Simulation summary

crystal & space group & method & modulus of the Np atomic spin moment with SO coupling [Bohr magnetons] \\
\hline
NpAcTl$_{2}$Se$_{4}$ & #10 & r2SCAN+rVV10 & 3.59 \\